DFT results

At the r2SCAN level, NaAlSiS4 in Cmcm shows a principal component of the electric field gradient at the sodium site of 0.71 ×10²¹ V/m², a η of the EFG at Na of 0.93, a magnitude of e²qQ/h at the Na site of 1.78 MHz, a highest nuclear quadrupole resonance frequency of sodium of 1.01 MHz, a principal component of the electric field gradient at the aluminum site of 0.67 ×10²¹ V/m² and a η of the EFG at Al of 0.03.

According to r2SCAN, the Y-Pd-Pt compound Y2PdPt in P21/m has a principal component of the electric field gradient at the palladium site of -6.95 ×10²¹ V/m², a η of the EFG at Pd of 0.29, a magnitude of e²qQ/h at the Pd site of 111 MHz and a highest nuclear quadrupole resonance frequency of palladium of 32.7 MHz.